formula, symmetry, theory, result
Sc2InCl5F2, C2/m, r2SCAN+rVV10, unit cell volume (40 atoms) 904.8 Å³
Gd8Si4O19, "P21, monoclinic", r2SCAN, unit cell volume 825.2 Å³; number of formula units Z 2
strontium bismuth iodide Sr2BiI, "Imma, orthorhombic", PBEsol, unit cell volume 1237 Å³; number of formula units Z 8; volume per atom 38.66 Å³
tungsten, "Pm-3n, cubic", HSE06, unit cell volume (8 atoms) 128.4 Å³; volume per atom 16.05 Å³
AcFePH, "P4/nmm, tetragonal", r2SCAN, unit cell volume (8 atoms) 139.4 Å³
Ta3Ag intermetallic, "Pm-3n, cubic", PBEsol, unit cell volume 139.0 Å³; number of formula units Z 2
titanium aluminum nitride TiAlN2, "P-4m2, tetragonal", PBEsol, unit cell volume (4 atoms) 45.02 Å³
strontium zinc oxide Sr3ZnO4, "Cmmm, orthorhombic", PBEsol, unit cell volume 245.7 Å³; number of atoms in the cell 16
La5DyAl2 intermetallic, "Amm2, orthorhombic", r2SCAN, unit cell volume (16 atoms) 483.7 Å³
lithium barium nitride LiBaN, "Pnma, orthorhombic", r2SCAN+rVV10, unit cell volume (12 atoms) 218.5 Å³
NaIn(TeO3)2, "Pbca, orthorhombic", SCAN, unit cell volume 1196 Å³; number of formula units Z 8
KLa2GeCl2, "P-3m1, trigonal", r2SCAN+rVV10, unit cell volume 175.4 Å³; number of atoms in the cell 6; volume per atom 29.24 Å³
CaZnNI, "R3m, rhombohedral", PET-MAD-S 1.6+D3(BJ) (machine-learned potential), "unit cell volume (hexagonal axes, Z = 3) 228.7 Å³"
CaWO4, I41/a, r2SCAN, unit cell volume 311.5 Å³; number of atoms in the cell 24; volume per atom 12.98 Å³
manganese ruthenium germanide MnRuGe, "P63/mmc, hexagonal", PBEsol, unit cell volume 79.15 Å³; number of formula units Z 2
CdPb2O2At2, C2/m, r2SCAN+rVV10, unit cell volume (Z = 2) 370.6 Å³
lithium metathioborate, "R3m, rhombohedral", PBEsol, unit cell volume (hexagonal axes) 178.1 Å³; number of formula units Z 3
rubidium thallium bromide Rb4TlBr5, "I4, tetragonal", HSE06, unit cell volume 831.4 Å³; number of atoms in the cell 20; volume per atom 41.57 Å³
Mg2Rh3Sn2, R-3m, r2SCAN, "unit cell volume (hexagonal axes, Z = 3) 369.6 Å³"
AgAlSe2, P42/m, PET-MAD-S 1.6 (machine-learned potential), unit cell volume 236.8 Å³; number of formula units Z 2; volume per atom 29.60 Å³
La2NiSiS6, P4/mmm, r2SCAN, unit cell volume (Z = 1) 192.4 Å³; volume per atom 19.24 Å³
Ba2Mg16In, R3m, r2SCAN, unit cell volume (hexagonal axes) 1506 Å³; number of formula units Z 3; volume per atom 26.42 Å³
hafnium niobium nitride HfNbN, "P4/nmm, tetragonal", HSE06, unit cell volume (Z = 2) 84.14 Å³; volume per atom 14.02 Å³
TlGe3TeBr5, "P3m1, trigonal", optB86b-vdW, unit cell volume (Z = 1) 302.0 Å³
Zn3Si2GeN6, "P31m, trigonal", PET-MAD-S 1.6+D3(BJ) (machine-learned potential), unit cell volume (Z = 1) 127.9 Å³; volume per atom 10.66 Å³
InNO2, P3121, rSCAN, unit cell volume (12 atoms) 184.1 Å³
Al4AsSb3, "Cmmm, orthorhombic", PBEsol, unit cell volume 329.7 Å³; number of atoms in the cell 16
ThTe2, Pnma, optB88-vdW, unit cell volume 383.7 Å³; number of atoms in the cell 12
rubidium thorium technetium nitride RbThTcN4, "P21/m, monoclinic", r2SCAN, unit cell volume 279.3 Å³; number of atoms in the cell 14
iridium palladium germanide IrPdGe, "P4/nmm, tetragonal", MACE-MPA-0 (machine-learned potential), unit cell volume (6 atoms) 96.70 Å³
aluminum boride AlB, "R-3m, rhombohedral", r2SCAN, unit cell volume (hexagonal axes) 126.6 Å³; number of atoms in the cell 12; volume per atom 10.55 Å³
InSiSe3, "P-31m, trigonal", HSE06, unit cell volume 278.4 Å³; number of atoms in the cell 10; volume per atom 27.84 Å³